Simulation summary

- Lu10CuAu in I4/mmm, +1.2% uniaxial strain along [001]: PBEsol frequency of the lowest Γ-point optical mode (negative values denote imaginary frequencies) 43.67 cm-1
- tetragonal BCl in #137, at 0.5 GPa: rVV10 frequency of the lowest Γ-point optical mode (negative values denote imaginary frequencies) 29.74 cm-1
- orthorhombic Ta<sub>2</sub>NiSi<sub>2</sub> in #71: SevenNet-0 (machine-learned potential) frequency of the lowest Γ-point optical mode (negative values denote imaginary frequencies) 47.19 cm-1
- orthorhombic MgSnPbTe<sub>3</sub> in #44: PBEsol frequency of the lowest Γ-point optical mode (negative values denote imaginary frequencies) 40.33 cm-1
- trigonal CdSn<sub>2</sub>Se<sub>2</sub>Te in #156, +1.5% biaxial strain in the (0001) plane: PBEsol frequency of the lowest Γ-point optical mode (negative values denote imaginary frequencies) 47.11 cm-1
- tetragonal ZrV<sub>2</sub>N in #129: r2SCAN frequency of the lowest Γ-point optical mode (negative values denote imaginary frequencies) 89.90 cm-1
- Li2BaTiO4 in I-42m: PBEsol frequency of the lowest Γ-point optical mode (negative values denote imaginary frequencies) 145.7 cm-1, direction-averaged optical dielectric constant 3.796, isotropically averaged refractive index n(λ → ∞) 1.948, Δn (n<sub>e</sub> − n<sub>o</sub>) 0.036
- cubic MgSnF<sub>6</sub> (magnesium hexafluorostannate) in #225: LDA frequency of the lowest Γ-point optical mode (negative values denote imaginary frequencies) -61.54 cm-1